Computed values

With PBE, we obtain for Sc2YAlO6 (space group R3, #146) a unit cell volume (hexagonal axes, 30 atoms) of 344.4 Å³.
With r2SCAN, we obtain for ScNbSi (space group Pnma, #62) a unit cell volume of 220.0 Å³ and a number of formula units Z of 4.